Computed values

Compound  Symmetry  Theory  R(450 nm) [%]  R(550 nm) [%]  R(633 nm) [%]  R(650 nm) [%]
Y5AgGa4  P4/mmm  DFT-r2SCAN  60  60  60  60
Cu2Pd6Ge  C2/m, No. 12  DFT-r2SCAN  57  64  68  68
Y4GeS3  R-3m  DFT-r2SCAN  26  32  38  39
NiPd6Pt  P4/mmm  DFT-r2SCAN  66  71  75  76
Sc6PTe3S2  C2/m, No. 12  DFT-r2SCAN  25  35  42  41
Ni3ScCa2As4  P-4m2, No. 115  DFT-r2SCAN  36  37  40  40
Ba4Ag3  R-3m  DFT-r2SCAN  39  29  36  43
Al2Cu3Ca2  C2/m, No. 12  DFT-r2SCAN  49  55  62  63
ScWB4  Immm  DFT-r2SCAN  51  55  49  48
Sb4As3  R-3m, No. 166  r²SCAN+rVV10  71  65  64  64
Pd3CuSb8  R-3  DFT-r2SCAN  66  64  63  62
Al4Pd4Ca3  Immm, No. 71  DFT-r2SCAN  48  60  62  63